According to r²SCAN, Hf4TiRh5 [P4/mmm] has a wavelength (dip in reflectance) of 510 nm and a reflectance (dip in reflectance) of 32 %. According to HSE, InAl5SbAs5 [P3m1] has an electron effective mass of 0.18 electron masses. At the HSE level, interstitial F in amorphous LaAlO3 (mean over sites, Fermi level at the valence band's top, against F2 molecules) (remark: this method failed its lab check; a learned potential made the glass; the carrier often lies away from the defect) shows a formation energy (charge 0) of -2.08 eV. According to r²SCAN, spinel CdIn2O4 [Fd-3m] has a shear modulus of 48 GPa and a Young's modulus of 129 GPa. At the r²SCAN level, Ag2ZnAl [P4/mmm] shows an interband ε2 (3 eV) of 13 and an interband ε2 (5 eV) of 2.2. At the r2SCAN+SOC level, MgHfZnGa [Pmmm] (with the lattice vectors of MgTiZnGa) shows a density of states within about 0.2 eV of the Fermi level of 0.288 states/eV per atom and a mean Fermi velocity of 6.708 10⁵ m/s. At the r2SCAN+rVV10 with HSE06 band edges level, interstitial Si in CdSiSb2 [I-42d] (in the growth that favours it most) shows a formation energy with Fermi level in mid gap of 2.77 eV. According to EAM (force field), PtAu2 [C2/m] (+2.4% uniaxial strain along [100], other dimensions held) has a lowest optical phonon at the zone centre (negative if imaginary) of 47.70 cm⁻¹. According to r²SCAN, Ti9ZnGa2 [P4/mmm] (remark: metallic, and in good metals electrons carry most of the heat) has a bulk over shear modulus of 1.76, a longitudinal sound speed of 6.02 km/s, a transverse sound speed of 3.42 km/s, a mean sound speed of 3.80 km/s, a Debye temperature of 448 K and a minimum lattice thermal conductivity of 1.1 W/(m K). At the r2SCAN+D3(BJ) level, TiPt2Se3Te3 [P3m1] shows a lowest optical phonon at the zone centre (negative if imaginary) of 25.98 cm⁻¹. According to GGA-PBEsol, Nb2AuC [R-3m] (+1% (10-10) biaxial strain) has a density of states within about 0.2 eV of the Fermi level of 0.488 states/eV per atom, a mean Fermi velocity of 4.854 10⁵ m/s, an energy relative to the unstrained cell of 3.183 meV/atom and a mean in-plane stress, positive in tension of 3.561 GPa. According to r²SCAN, YScO4 [Cm] (+1% biaxial strain in the (001) plane, other dimensions held) has a hole mass (harmonic mean over directions) of 1.951 m_e, an energy relative to the unstrained cell of 2.504 meV/atom and a mean in-plane stress, positive in tension of 3.861 GPa. According to MACE-MPA-0 (machine-learned potential), MoCo2 [Cmcm] (at 15 GPa) has a lowest optical phonon at the zone centre (negative if imaginary) of 109.2 cm⁻¹. According to r²SCAN, barium orthoborate [R-3c] has a field gradient Vzz (Ba) of 15.7 ×10²¹ V/m², a field gradient's asymmetry (Ba) of 0.10, a quadrupole coupling size (Ba) of 89.6 MHz, a highest NQR line (Ba) of 44.9 MHz, a field gradient Vzz (B) of 2.65 ×10²¹ V/m² and a field gradient's asymmetry (B) of 0.00. At the r²SCAN level, a neutral Al vacancy defect (next to 6 Al, 4 Ir and 4 Ni) in Ir2RhNiAl4 [P4mm] (32-atom supercell) shows a density of states within about 0.4 eV of the Fermi level of 0.256 states/eV per atom. According to r²SCAN, triniobium germanide [I-4] has a nearest neighbours (Nb–Nb) of 2.60 Å and a nearest neighbours (Nb–Ge) of 2.62 Å. According to GGA-PBEsol, Sr6Bi3IBr2 [C2/m] (+1.5% biaxial strain in the (001) plane) has a calculated smallest direct gap of 0.695 eV. According to r²SCAN, calcium metaborate(101) surface [Pbcn] (half a plane of O termination above BO, O, BO, 2 Ca, BO, O, BO and 2 O) has a filled surface states above valence top of 1.12 eV, an empty surface states below conduction bottom of 0.42 eV and a tensile surface stress averaged over directions of 0.0 N/m. At the r2SCAN + spin-orbit coupling level, Ti3GaC2 MAX phase (remark: The undoped crystal's own electrons and holes change the coefficient by 10 μV/K or more up to 10²¹ per cm³ at 300 K, up to 10²¹ at 600 K and up to 10²¹ at 900 K, and the second set's often at heavier doping and lower temperature too. Those values hang on the overlap, and on giving electrons and holes the same relaxation time. r2SCAN can close a real gap. HSE06 gives these bands no gap) shows a undoped Seebeck coefficient with scattering by density of states (300 K) of 14 μV/K, a undoped Seebeck coefficient with scattering by density of states (600 K) of 17 μV/K and a undoped Seebeck coefficient with scattering by density of states (900 K) of 18 μV/K. According to r2SCAN+rVV10, amorphous Si50Mg27Y23 oxide (remark: a learned potential made the glass; this method failed its lab check; its conductivities tend to be low) has a Allen-Feldman thermal conductivity at 300 K of 0.872 W/(m K) and a thermal diffusivity at 300 K of 0.395 mm²/s. At the r²SCAN level, La2CuAgSi2 [P-6m2] shows an electrons per atom (filled shells, La 5d) of 2.0, a band centre from the Fermi level (filled shells, La 5d) of -2.58 eV, an electrons per atom (filled shells, La 4f) of 0.2, a band centre from the Fermi level (filled shells, La 4f) of -1.77 eV, an electrons per atom (filled shells, Cu 3d) of 9.7 and a band centre from the Fermi level (filled shells, Cu 3d) of -3.37 eV. According to r2SCAN+rVV10, PdInTiTe3 [P2_1/m] has a mean Bader basin volume (Pd) of 19.4 Å³, a mean Bader basin volume (In) of 25.8 Å³, a mean Bader basin volume (Ti) of 10.9 Å³ and a mean Bader basin volume (Te) of 32.6 Å³. According to r²SCAN, NiPt2Zn [Pmmm] has a field gradient Vzz (Ni) of 7.34 ×10²¹ V/m², a field gradient's asymmetry (Ni) of 0.02, a quadrupole coupling size (Ni) of 28.7 MHz, a highest NQR line (Ni) of 14.4 MHz, a field gradient Vzz (Zn) of -2.34 ×10²¹ V/m² and a field gradient's asymmetry (Zn) of 0.69. At the r²SCAN level, full-Heusler Co2TiGa(110) surface (Co2TiGa termination above Co2TiGa) shows a work function of 4.5 eV. According to HSE, Se-site F in BaCu2GeSe4 [P3_121] (Wyckoff 6c, x = 0.04, y = 0.53, z = 0.05) has a transition level above valence band (+1/-1) of 0.97 eV and a transition level below conduction band (+1/-1) of 0.70 eV. At the r2SCAN + spin-orbit coupling level, C15H10ClNOS2 [P-1] shows a r2SCAN gap with the coupling of 2.67 eV. At the r2SCAN+rVV10 level, KGe3AsP2 [Pmc2_1] shows a quadrupole coupling size (As) of 54.4 MHz and a highest NQR line (As) of 28.1 MHz. According to r²SCAN, MgAg4Au [C2/m] has an elastic constant (C44) of 43.7 GPa, an elastic constant (C55) of 28.0 GPa, an elastic constant (C66) of 46.1 GPa, an elastic constant (C15) of 14.6 GPa, an elastic constant (C25) of -1.7 GPa and an elastic constant (C35) of -17.9 GPa. According to r²SCAN, Sc2Ge [P4/nmm] (with the lattice vectors of Ti2Ge) has a mean distance to the nearest neighbour of 2.611 Å and a mean distance from the Sc site to its first shell of neighbours of 2.663 Å. According to r²SCAN, MnRuP [P-62m] has an interband ε2 (0.5 eV) of 11, an interband ε2 (0.75 eV) of 30, an interband ε2 (1 eV) of 23, an interband ε2 (1.25 eV) of 19, an interband ε2 (1.5 eV) of 18 and an interband ε2 (2 eV) of 21. At the r²SCAN level, SmCo2P2 [I4/mmm] shows a states at the Fermi level per eV per atom of its element (Sm 5d) of 0.36, a states at the Fermi level per eV per atom of its element (Co 3d) of 0.53 and a states at the Fermi level per eV per atom of its element (P 3p) of 0.18. According to revPBE, MnNb2O6 [Pbcn] has a calculated band gap of 1.8 eV.